Within r²SCAN+rVV10 shifted to the HSE06 gap, C16H15NO3S (space group P-1, triclinic) is found to have a direct absorption edge (α = 1 μm⁻¹) of 3.93 eV, a theoretical excess of the optical onset over the energy gap of 0.05 eV, a direct absorption edge (α = 10 μm⁻¹) of 4.50 eV, an α at 589 nm (direct transitions only) of 0.00 per μm and an ideal solar cell efficiency for a 0.5 μm thick absorber with direct absorption only of 0.1 %.

Within r²SCAN with HSE06 band edges, F on O's site in BaMg(CO3)2 (space group R-3) is found to have a ZPL position for hole capture by a center of charge 0 of 3.21 eV and a classical nonradiative hole-trapping barrier (defect charge 0 before capture) of 0.00 eV.

Within r2SCAN, Zn5SeS4 (space group I-4) (temperature: 300) is found to have a lattice thermal conductivity along [001] at room temperature obtained by solving the BTE with r2SCAN force constants of 23.07 W/(m·K) and a r2SCAN gain in phonon thermal conductivity at room temperature with all elements monoisotopic of 6.5 %.

HfBi2Sb (space group Cmc21, orthorhombic) was studied in r2SCAN, where its unit-cell parameter a equals 4.086 Å, its lattice constant b equals 10.75 Å, its c-axis lattice parameter equals 9.775 Å, its mass density equals 11.11 g/cm³ and its average nearest-neighbor distance equals 3.031 Å.

Ta2RhCu (space group P4mm) was studied in r2SCAN, where its dip position in the reflection spectrum equals 620 nm and its reflectivity at the bottom of the spectral dip equals 47 %.

Within r²SCAN shifted to the HSE06 gap, In(SeO4)F (space group C2/m, monoclinic) is found to have a n (λ = 589 nm, E at 15° to c) of 1.67, a n (E ∥ b, λ = 589 nm) of 1.69 and an index of refraction at 589 nm along a principal axis tilted 43° from a of 1.71.

Within r²SCAN+rVV10 with HSE06 band edges, the bcc W(100)/cubic CaS(100) interface (remark: this method failed a lab check: a barrier's change between two metals on one substrate) is found to have a Schottky barrier to the conduction band of 0.350 eV and a Schottky barrier to the valence band of 3.05 eV.

LaMnPdSi2 (space group I-4m2, tetragonal) was studied in r²SCAN + spin-orbit coupling, where its magnetic anisotropy energy density equals -0.36 MJ/m³, its MAE equals -0.20 meV per magnetic atom and its total spin magnetisation (μ₀M_spin) equals 0.51 T.